{"compound": "Zr₃Ca₂O₈", "space_group": "Pm", "method": "r²SCAN", "conventional cell volume (39 atoms) [Å³]": 509.0}
{"compound": "Ta3Si", "space_group": "I-4", "method": "HSE", "conventional cell volume (32 atoms) [Å³]": 538.0}
{"compound": "theta-TaN", "space_group": "P6̄m2", "method": "PET-OMAD-S (machine-learned potential)", "conventional cell volume (2 atoms) [Å³]": 21.27}
{"compound": "ThLiNTe", "space_group": "R3̄m", "method": "GGA-PBEsol", "conventional cell volume (hexagonal axes, Z = 6) [Å³]": 500.2}
{"compound": "NiAuB", "space_group": "P-3m1", "method": "r²SCAN", "conventional cell volume (6 atoms) [Å³]": 71.28}
{"compound": "TaAgCl₆", "space_group": "R3̄", "method": "PET-OMAD-S+D3(BJ) (machine-learned potential)", "conventional cell volume (hexagonal axes, 24 atoms) [Å³]": 542.7}
{"compound": "GaB4As5", "space_group": "Cm", "method": "GGA-PBEsol", "conventional cell volume (Z = 2) [Å³]": 303.3}
{"compound": "CsLiTeBr4Cl2", "space_group": "C2", "method": "PET-OMAD-S (machine-learned potential)", "conventional cell volume (Z = 2) [Å³]": 642.6}